Computed values

formula & space group & method & result \\
\hline
hexagonal diamond Si & - & PBEsol & unit cell volume (4 atoms) 80.20 Å³ \\
Hf3Ta2Nb2N7 & R3m & PET-OMAD-S (machine-learned potential) & volume of the conventional unit cell (hexagonal axes, Z = 3) 455.3 Å³ \\